Simulation summary

Calculations on ScCoPt2 (space group P4/mmm, no. 123) with DFT (r2SCAN) yield a plasma energy ħω_p of 4.37 eV, a root mean square (RMS) electron velocity on the Fermi surface of 5.75 ×10⁵ m/s, an electrical resistivity times electron MFP of 15.7 ×10⁻¹⁶ Ω m², a plasma frequency along the direction where it is lowest of 4.13 eV, a maximum Drude plasma frequency of 4.80 eV and a product of resistivity and electron mean free path along the most favourable axis of 12.1 ×10⁻¹⁶ Ω m².
With DFT (r2SCAN), we obtain for HfMnGe (space group I4/mmm, no. 139) a plasma energy ħω_p of 3.28 eV, a root mean square (RMS) electron velocity on the Fermi surface of 3.34 ×10⁵ m/s, an electrical resistivity times electron MFP of 16.0 ×10⁻¹⁶ Ω m², a plasma frequency along the direction where it is lowest of 2.42 eV, a maximum Drude plasma frequency of 3.64 eV and a product of resistivity and electron mean free path along the most favourable axis of 13.0 ×10⁻¹⁶ Ω m².
Calculations on ScMgAuSn (space group Pmmm, no. 47) with DFT (r2SCAN) yield a plasma energy ħω_p of 5.30 eV, a root mean square (RMS) electron velocity on the Fermi surface of 7.63 ×10⁵ m/s, an electrical resistivity times electron MFP of 14.0 ×10⁻¹⁶ Ω m², a plasma frequency along the direction where it is lowest of 4.76 eV, a maximum Drude plasma frequency of 5.70 eV and a product of resistivity and electron mean free path along the most favourable axis of 12.7 ×10⁻¹⁶ Ω m².
With r2SCAN+rVV10, we obtain for CsPdTe (space group C2/m, no. 12) a plasma energy ħω_p of 2.82 eV, a root mean square (RMS) electron velocity on the Fermi surface of 5.81 ×10⁵ m/s, an electrical resistivity times electron MFP of 38.5 ×10⁻¹⁶ Ω m², a plasma frequency along the direction where it is lowest of 0.20 eV, a maximum Drude plasma frequency of 4.42 eV and a product of resistivity and electron mean free path along the most favourable axis of 16.4 ×10⁻¹⁶ Ω m².